Mn5Ga3 in #65 / r²SCAN / E_f -0.18 eV/atom